Hf3CP2 in Immm | DFT (r2SCAN) | volume of the conventional unit cell (12 atoms): 193.3 Å³
V3NiRu4 in I4/mmm | DFT (r2SCAN) | volume of the unit cell (16 atoms): 209.0 Å³ | volume per atom: 13.06 Å³
BaCoS2 in Cmcm | hybrid DFT (HSE06) | cell volume V (Z = 4): 390.6 Å³ | volume per atom: 24.41 Å³
NaPSe3 in C2/m | SevenNet-0 (machine-learned potential) | unit-cell volume: 589.4 Å³ | number of atoms in the cell: 20 | volume per atom: 29.47 Å³